At the r2SCAN level, an Al dopant on a Fe site (next to 4 Fe and 8 Pd) in Fe$_{3}$Pd$_{4}$Ni (C2/m, monoclinic) (substituted fraction x = 1/12) shows a density of states within about 0.4 eV of the Fermi level of 0.645 states/eV per atom, a spin polarisation near the Fermi level of -61.62 %, a net spin moment of the cell of 43.69 μB and a largest spin moment on one atom of 3.491 μB. At the WC level, a W dopant on a Zr site in ZrS (P4/nmm, tetragonal) (x_W = 25%) (remark: doubtful: the average over energy may be far from the value at the Fermi level itself, and can even change the other way) shows a density of states within about 0.4 eV of the Fermi level of 0.668 states/eV per atom. At the r2SCAN+rVV10 level, a Li dopant on an Al site in D0c Pt$_{3}$Al (substituted fraction x = 1/8) (remark: doubtful: the cell's symmetry or starting geometry may have kept it from a lower structure) shows a density of states within about 0.4 eV of the Fermi level of 0.591 states/eV per atom. At the r2SCAN level, a neutral Ca vacancy (8-fold site) in Ca3IrSn3 (P-1) (28-atom cell) shows a density of states within about 0.4 eV of the Fermi level of 0.460 states/eV per atom. At the r2SCAN level, Ti2Rh (I4/mmm) shows a density of states within about 0.4 eV of the Fermi level of 0.558 states/eV per atom. At the HSE12s level, an Au dopant on a Ru site (next to 3 Pt and 9 Ru) in Ru$_{5}$Pt (P$\bar{6}$2m, hexagonal) (substituted fraction x = 1/30) shows a density of states within about 0.4 eV of the Fermi level of 0.725 states/eV per atom. According to GAM, V$_{2}$W$_{3}$C$_{2}$N$_{3}$ (P3m1, trigonal) has a density of states within about 0.4 eV of the Fermi level of 0.270 states/eV per atom. According to r2SCAN, CoRhAg$_{14}$ (Cmmm, orthorhombic) has a density of states within about 0.4 eV of the Fermi level of 0.337 states/eV per atom, a spin polarisation near the Fermi level of -4.33 % and a largest spin moment on one atom of 1.982 μB. At the r2SCAN level, a C dopant on a N site (site 1 of 2) in Zr$_{2}$Ti$_{3}$RuN$_{6}$ (C2/m, monoclinic) (x_C = 4.17%) (remark: doubtful: the cells may differ in a second way, such as a distortion that only some of them made, so their differences needn't come from the stated change) shows a density of states within about 0.4 eV of the Fermi level of 0.503 states/eV per atom. According to r2SCAN, Mn$_{6}$Fe$_{3}$Co$_{2}$Ni (Cm, monoclinic) (+0.5% (001) biaxial strain) has a density of states within about 0.4 eV of the Fermi level of 1.280 states/eV per atom, an energy relative to the unstrained cell of 0.882 meV/atom and a mean in-plane stress, positive in tension of 2.623 GPa. According to LDA, CoAuAgIn (I$\bar{4}$m2, tetragonal) (under 6 GPa pressure) has a density of states within about 0.4 eV of the Fermi level of 0.793 states/eV per atom and a largest spin moment on one atom of 0.939 μB. At the optPBE-vdW level, Nb$_{7}$C$_{2}$N$_{5}$ (Immm, orthorhombic) (Immm site ordering, fraction of unlike pairs = 29%) shows a density of states within about 0.4 eV of the Fermi level of 0.468 states/eV per atom. At the PBEsol level, a neutral In-site vacancy in Ni$_{2}$CuIn (I$\bar{4}$m2, tetragonal) (32 atoms per supercell) (remark: doubtful: the average over energy may be far from the value at the Fermi level itself, and can even change the other way) shows a density of states within about 0.4 eV of the Fermi level of 0.948 states/eV per atom. At the r2SCAN level, CdSnSe$_{2}$ (C2/m, monoclinic) shows a density of states within about 0.4 eV of the Fermi level of 0.157 states/eV per atom. According to r2SCAN, neutral antisite Mo on the Ta sublattice in TiTaMo$_{2}$ (P4/mmm, tetragonal) (32 atoms per supercell) has a density of states within about 0.4 eV of the Fermi level of 1.143 states/eV per atom. According to PBEsol, Ta$_{2}$Mo$_{2}$Si$_{2}$BC$_{5}$ (P3m1, trigonal) (distant dopant pair) has a density of states within about 0.4 eV of the Fermi level of 0.473 states/eV per atom.